Calculated properties

crystal  functional  remark  result
vertical W<sub>0.75</sub>Mo<sub>0.25</sub>S<sub>2</sub>/HfSe<sub>2</sub> heterostructure of monolayers  r2SCAN+rVV10 with HSE06 band edges  this method failed a lab check: barrier for holes  VBO (HfSe2 − W0.75Mo0.25S2) 0.0962 eV
vertical HfSeS/HfS<sub>2</sub> heterostructure of monolayers  r2SCAN+rVV10 with HSE06 band edges  this method failed a lab check: barrier for holes  VBO (HfS<sub>2</sub> − HfSeS) -0.740 eV
PtTeS on MoSe2  r2SCAN+rVV10 with HSE06 band edges  this method failed a lab check: barrier for holes  VBO (MoSe<sub>2</sub> − PtTeS) 0.680 eV
In2Se3-tet on Bi2Se3  r2SCAN+rVV10 with HSE06 band edges  unreliable, as it has next to no gap; this method failed a lab check: barrier for holes  VBO (Bi<sub>2</sub>Se<sub>3</sub> − In<sub>2</sub>Se<sub>3</sub>-tet) -0.827 eV